Calculations on HfTa₃V₄ (space group Cmmm) (lattice fixed to that of HfTa₃Nb₄) with MS-PBEl yield an electronic density of states near the Fermi level (within about 0.2 eV) of 1.903 states/eV per atom.
Calculations on VWNi₆ (space group Pmm2) with r2SCAN yield a mean Bader atomic volume of vanadium of 9.2 Å^3, a mean Bader atomic volume of tungsten of 13.3 Å^3 and a mean Bader atomic volume of nickel of 11.2 Å^3.